{"compound": "PtOF₂", "space_group": "No. 29", "method": "r2SCAN+rVV10 and r2SCAN", "αe": 0.776, "conduction-band polaron binding energy [meV]": 45, "electron effective mass including polaronic renormalisation [m0]": 2.4, "Fröhlich coupling constant α for holes": 1.78, "effective longitudinal optical phonon frequency [meV]": 57}
{"compound": "SbSiTe₃", "space_group": "No. 148", "method": "r2SCAN+rVV10 and r2SCAN", "αe": 0.347, "conduction-band polaron binding energy [meV]": 5.8, "electron effective mass including polaronic renormalisation [m0]": 0.15, "Fröhlich coupling constant α for holes": 0.883, "hole polaron stabilization energy [meV]": 15, "polaron effective mass mp* (holes) [m0]": 0.89}
{"compound": "magnesium mercury cadmium sulfide Mg₂HgCdS₄", "space_group": "No. 121", "method": "r²SCAN", "αe": 0.937, "conduction-band polaron binding energy [meV]": 30, "electron effective mass including polaronic renormalisation [m0]": 0.26, "Fröhlich coupling constant α for holes": 1.90, "hole polaron stabilization energy [meV]": 62, "polaron effective mass mp* (holes) [m0]": 1.4}
{"compound": "trirutile Li₂GeF₆", "method": "r²SCAN", "αe": 4.19, "conduction-band polaron binding energy [meV]": 307, "electron effective mass including polaronic renormalisation [m0]": 2.3, "Fröhlich coupling constant α for holes": 8.78, "effective longitudinal optical phonon frequency [meV]": 69}
{"compound": "IrSbS₄", "space_group": "No. 12", "method": "r2SCAN+rVV10 and r2SCAN", "αe": 0.371, "conduction-band polaron binding energy [meV]": 9.0, "electron effective mass including polaronic renormalisation [m0]": 0.41, "effective longitudinal optical phonon frequency [meV]": 24}
{"compound": "tantalum sulfide TaS₄", "space_group": "No. 15", "method": "r2SCAN+rVV10 and r2SCAN", "αe": 0.153, "conduction-band polaron binding energy [meV]": 4.5, "electron effective mass including polaronic renormalisation [m0]": 0.61, "effective longitudinal optical phonon frequency [meV]": 29}
{"compound": "Sr₂Zn(BO₃)₂", "space_group": "No. 12", "method": "r²SCAN", "αe": 2.58, "conduction-band polaron binding energy [meV]": 150, "electron effective mass including polaronic renormalisation [m0]": 0.82, "Fröhlich coupling constant α for holes": 5.52, "effective longitudinal optical phonon frequency [meV]": 56}
{"compound": "lanthanum yttrium oxide LaY₃O₆", "space_group": "No. 5", "method": "r²SCAN", "αe": 2.11, "conduction-band polaron binding energy [meV]": 152, "electron effective mass including polaronic renormalisation [m0]": 0.94, "Fröhlich coupling constant α for holes": 6.58, "effective longitudinal optical phonon frequency [meV]": 70}
{"compound": "Zn4V2O9", "space_group": "P-3c1", "method": "r²SCAN", "αe": 2.38, "conduction-band polaron binding energy [meV]": 153}
{"compound": "DyBi₂O₄Cl", "space_group": "No. 123", "method": "r²SCAN", "αe": 1.47, "conduction-band polaron binding energy [meV]": 71, "electron effective mass including polaronic renormalisation [m0]": 0.38, "Fröhlich coupling constant α for holes": 2.92, "hole polaron stabilization energy [meV]": 144, "polaron effective mass mp* (holes) [m0]": 2.1}
{"compound": "zinc indium gallium selenide ZnInGaSe₄", "space_group": "No. 82", "method": "r2SCAN+rVV10 and r2SCAN", "αe": 0.393, "conduction-band polaron binding energy [meV]": 11, "electron effective mass including polaronic renormalisation [m0]": 0.16, "Fröhlich coupling constant α for holes": 0.802, "hole polaron stabilization energy [meV]": 22}
{"compound": "ScPSe₃S", "space_group": "No. 2", "method": "r2SCAN+rVV10 and r2SCAN", "αe": 1.06, "conduction-band polaron binding energy [meV]": 34, "Fröhlich coupling constant α for holes": 1.24, "hole polaron stabilization energy [meV]": 40, "polaron effective mass mp* (holes) [m0]": 1.8, "effective longitudinal optical phonon frequency [meV]": 31}
{"compound": "yttrium copper scandium oxide YCu₂ScO₄", "space_group": "No. 164", "method": "r²SCAN", "αe": 1.89, "conduction-band polaron binding energy [meV]": 112, "electron effective mass including polaronic renormalisation [m0]": 1.5, "Fröhlich coupling constant α for holes": 4.17, "hole polaron stabilization energy [meV]": 258}
{"compound": "scandium indium sulfide ScInS₃", "space_group": "No. 11", "method": "r2SCAN+rVV10 and r2SCAN", "αe": 2.17, "conduction-band polaron binding energy [meV]": 73, "electron effective mass including polaronic renormalisation [m0]": 1.5, "Fröhlich coupling constant α for holes": 1.90, "hole polaron stabilization energy [meV]": 67, "polaron effective mass mp* (holes) [m0]": 1.3}
{"compound": "NaClO₄·H₂O", "space_group": "No. 15", "method": "r²SCAN", "αe": 4.24, "conduction-band polaron binding energy [meV]": 189, "electron effective mass including polaronic renormalisation [m0]": 1.6, "Fröhlich coupling constant α for holes": 18.1, "effective longitudinal optical phonon frequency [meV]": 42}
{"compound": "KAlH4", "space_group": "Pnma", "method": "r²SCAN", "αe": 4.23, "conduction-band polaron binding energy [meV]": 205, "electron effective mass including polaronic renormalisation [m0]": 2.2, "effective longitudinal optical phonon frequency [meV]": 45}
{"compound": "Na₂ZnB₆O₁₁", "space_group": "No. 15", "method": "r²SCAN", "αe": 3.78, "conduction-band polaron binding energy [meV]": 200, "electron effective mass including polaronic renormalisation [m0]": 1.5, "Fröhlich coupling constant α for holes": 18.0, "effective longitudinal optical phonon frequency [meV]": 50}
{"compound": "tetragonal spinel LiZnNbO₄", "method": "r²SCAN", "αe": 2.47, "conduction-band polaron binding energy [meV]": 187, "electron effective mass including polaronic renormalisation [m0]": 1.7, "Fröhlich coupling constant α for holes": 3.92, "hole polaron stabilization energy [meV]": 303, "polaron effective mass mp* (holes) [m0]": 6.6}
{"compound": "yttrium fluoride YF₃", "space_group": "No. 63", "method": "r²SCAN", "αe": 5.38, "conduction-band polaron binding energy [meV]": 346, "effective longitudinal optical phonon frequency [meV]": 59}
{"compound": "SrPO3F", "space_group": "P21/c", "method": "r²SCAN", "αe": 3.31, "conduction-band polaron binding energy [meV]": 160, "electron effective mass including polaronic renormalisation [m0]": 1.0, "Fröhlich coupling constant α for holes": 14.1, "effective longitudinal optical phonon frequency [meV]": 46}
{"compound": "lead palladium fluoride PbPdF₄", "space_group": "No. 140", "method": "r²SCAN", "αe": 5.26, "conduction-band polaron binding energy [meV]": 175, "electron effective mass including polaronic renormalisation [m0]": 6.6, "Fröhlich coupling constant α for holes": 5.71, "effective longitudinal optical phonon frequency [meV]": 31}
{"compound": "Sr6SbP3", "space_group": "P21/m", "method": "r2SCAN+rVV10 and r2SCAN", "αe": 0.883, "conduction-band polaron binding energy [meV]": 24, "electron effective mass including polaronic renormalisation [m0]": 0.32, "Fröhlich coupling constant α for holes": 1.81, "hole polaron stabilization energy [meV]": 49}
{"compound": "zinc sulfide ZnS", "space_group": "No. 156", "method": "r²SCAN", "αe": 0.535, "conduction-band polaron binding energy [meV]": 23, "electron effective mass including polaronic renormalisation [m0]": 0.22, "effective longitudinal optical phonon frequency [meV]": 42}
{"compound": "K2ZnO2", "space_group": "Ibam", "method": "r²SCAN", "αe": 2.78, "conduction-band polaron binding energy [meV]": 117, "electron effective mass including polaronic renormalisation [m0]": 0.69, "Fröhlich coupling constant α for holes": 11.2, "effective longitudinal optical phonon frequency [meV]": 41}